First-principles data

Crystal & Symmetry & Functional & Result \\
\hline
Sc4Pd3AuHg4 & P4mm & DFT (r2SCAN) & cell volume 224.2 Å³; number of formula units Z 1 \\
ordered Ta0.5Nb0.5Te2 & P1 & r²SCAN+rVV10 & cell volume 479.5 Å³; number of atoms in the cell 18; volume per atom 26.64 Å³ \\